Computed values

| formula | space group | system | theory | inertial (conductivity) effective mass at 10²¹ electrons/cm³ and 600 K [m₀] | N_v*K* at 600 K for an electron density of 10²¹ cm⁻³ | maximum n-type power factor along the best axis at 600 K (τ = 10 fs) [μW/(cm K²)] | conductivity mass for p-type doping of 10²¹ cm⁻³ at 600 K [m₀] | N_v*K* at 600 K for a hole density of 10²¹ cm⁻³ | doping-optimized p-type power factor along the most favorable axis at 600 K for a 10 fs scattering time [μW/(cm K²)] |
|---|---|---|---|---|---|---|---|---|---|
| trigonal Li2ThP2 | P-3m1 | temperature: 600, doping: 21 | r²SCAN | 0.93 | 4.2 | 63.6 | 1.40 | 6.3 | 88.2 |